First-principles data

crystal; functional; remark; mean linear thermal expansion coefficient at 300 K [10⁻⁶/K]; mean Grüneisen parameter at 300 K; experimental value
β-BeO; PBEsol; doubtful: two programs disagree under PBEsol; 4.294; 0.860; BeO (P63mc): linear thermal expansion coefficient 6.8 10⁻⁶/K (293 to 473 K), Grüneisen parameter 1.27